Computed values

Calculations on Ba2WGaO6 (Fm-3m) with PBEsol yield a density of states within about 0.2 eV of the Fermi level of 0.619 states/eV per atom, a shear modulus (Hill average) of 86.46 GPa, a Young's modulus (Hill average) of 222.4 GPa, an elastic constant C11 of 265.4 GPa, an elastic constant C12 of 127.3 GPa and an elastic constant C44 of 100.5 GPa.
With r2SCAN, we obtain for Zr2CuAl8 (P4/mmm) a shear modulus of 60.1 GPa, a Young's modulus of 152 GPa, a Poisson ratio of 0.26, a density of 4.16 g/cm³, a hydrostatic bulk modulus of 106 GPa and a universal anisotropy index of 0.46.
With r2SCAN+rVV10, we obtain for Cu2InSnSe4 (I-42m) a unscreened plasma energy of free electrons of 2.00 eV, a least unscreened plasma energy over polarisations of 1.27 eV, a lowest plasmon of 0.66 eV, an interband onset of 0.87 eV, a width of clear window above plasmon of 0.21 eV and a sunlight absorbed by an opaque piece of 70 %.
Calculations on CrPS4 (C2/m) with r2SCAN+rVV10 shifted to the HSE06 gap yield a calculated onset above band gap of 0.13 eV, an onset of direct absorption at 10 per μm of 2.17 eV, a direct absorption at 589 nm of 8.5 per μm and an efficiency of an ideal solar cell 0.5 μm thick by direct absorption of 20.2 %.
With r2SCAN, we obtain for Hf2TaZn6 (P6/mmm) a volume of 15.9 Å³ per atom.
With PBEsol+DMFT, we obtain for VRu4Si3 (P4/mmm) a largest lasting moment of a d shell in the paramagnet of 0.962 μB and a largest instantaneous moment of a d shell of 1.966 μB.
Calculations on the AcBr3(10-10) (P6_3/m)/P(010) (Cmce) heterointerface with r2SCAN+rVV10 with HSE06 band edges yield a valence offset (film less substrate) of -2.99 eV and a conduction offset (film less substrate) of 1.54 eV.
Calculations on SrCdB2O5 (C2/c) (evaluated at temperature T = 300 K) with r2SCAN yield a lattice thermal conductivity of 2.2 W/(m K), an isotopically pure lattice thermal conductivity of 2.2 W/(m K), a lattice thermal conductivity in 100 nm grains of 1.7 W/(m K), a lattice thermal diffusivity of 0.96 mm²/s, an isochoric heat capacity of 2.30 MJ/(m³ K) and a heat capacity weighted anharmonic linewidth percent of frequency of 3.2.
Calculations on Tl3Cd2VF9 (P-3m1) with r2SCAN+U yield an other spins edge below the valence band top of 3.90 eV and an other spins edge above the conduction band bottom of 0.05 eV.
With r2SCAN+rVV10, we obtain for Al(111) (Fm-3m)/Ba2Bi2O5(100) (P2_1/c) (remark: this method failed a lab check: work of separation) a work of separation of 1.14 J/m².
With r2SCAN with HSE06 band edges, we obtain for Li incorporated on the Ca sublattice in langasite-type Ca3Al3NbSi2O14 a zero phonon line (electron capture at charge 0) of 3.76 eV, a relaxation energy (electron capture at charge 0) of 1.40 eV, a mean phonon energy (electron capture at charge 0) of 77 meV, a lower bound on the Huang Rhys factor (electron capture at charge 0) of 18.2, a classical barrier to nonradiative capture (electron capture at charge 0) of 0.99 eV and an emission peak if radiative (electron capture at charge 0) of 2.36 eV.
Calculations on Rb2CdO2 (Pbcn) with HSE06 yield a calculated band gap of 2.68 eV.
Calculations on Ag2MgZr2F14 (C2/m) with r2SCAN yield a formation energy of -3.15 eV per atom.
Calculations on ErFe4Al8 (I4/mmm) with r2SCAN yield an electrons per atom (filled shells, Er 5d) of 2.5, a band centre from the Fermi level (filled shells, Er 5d) of -2.62 eV, an electrons per atom (filled shells, Fe 3d) of 6.9, a band centre from the Fermi level (filled shells, Fe 3d) of -2.28 eV, an electrons per atom (filled shells, Al 3p) of 2.3 and a band centre from the Fermi level (filled shells, Al 3p) of -3.85 eV.
Calculations on Tl2NiIrO6 (C2/m) with r2SCAN+U yield a sizes of spin moments (with spin-orbit coupling, Ni) of 1.69 μB and a sizes of spin moments (with spin-orbit coupling, Ir) of 0.36 μB.
With r2SCAN, we obtain for rubidium metavanadate (Pbcm) a bulk over shear modulus of 2.15, a longitudinal sound speed of 3.66 km/s, a transverse sound speed of 1.96 km/s, a mean sound speed of 2.19 km/s, a Debye temperature of 252 K and a minimum lattice thermal conductivity of 0.63 W/(m K).